crystal, symmetry, system, theory, result
ReAlGe, I4mm, element: Ge, "r²SCAN, harmonic", ratio of the lowest phonon gap's upper edge to its lower (1 if there is no gap) by r2SCAN 1.05; zero-point energy by r2SCAN 42.2 meV per atom; vibrational entropy at 298 K by r2SCAN 78.3 J/(mol K); mean frequency of Ge's vibrations by r2SCAN 204 cm⁻¹; mean force constant of Ge by r2SCAN 194 N/m; root-mean-square displacement of Ge along one axis at 0 K by r2SCAN 0.0352 Å
beta-YDS (Y2Si2O7), -, element: Y, "a learned potential, harmonic, on a structure that the potential relaxed and DFT didn't", ratio of the lowest phonon gap's upper edge to its lower (1 if there is no gap) by a learned potential 1.01; zero-point energy by a learned potential 85.5 meV per atom; vibrational entropy at 298 K by a learned potential 179 J/(mol K); mean frequency of Y's vibrations by a learned potential 200 cm⁻¹; root-mean-square displacement of Y along one axis at 298 K by a learned potential 0.067 Å